Simulation summary

Pt2RhAl5 in P3m1; MACE-MPA-0 (machine-learned potential); formation energy: -0.46 eV per atom